{"compound": "MoW2Si6", "space_group": "Fmmm, no. 69", "method": "GGA-PBEsol", "unit-cell volume [Å³]": 480.6, "number of formula units Z": 4}
{"compound": "CSi2O6", "space_group": "C222, no. 21", "method": "r²SCAN", "unit-cell volume (Z = 2) [Å³]": 206.9}
{"compound": "Cd3MgTe4", "space_group": "I-42m, no. 121", "method": "r²SCAN", "unit-cell volume (16 atoms) [Å³]": 557.4, "volume per atom [Å³]": 34.84}
{"compound": "BaPt4Ga", "space_group": "F-43m", "method": "GGA-PBEsol", "unit-cell volume [Å³]": 451.1, "number of atoms in the cell": 24}